Calculated properties

[r²SCAN+rVV10] MgBe3Se4 (I-42m): magnetic moment = 0.00 μB per atom